{"formula": "NiAl2(P2S6)S2", "sg": "C2/m", "xc": "r2SCAN+rVV10", "net magnetic moment per magnetic atom with unconstrained spin directions [μ_B]": 0.00}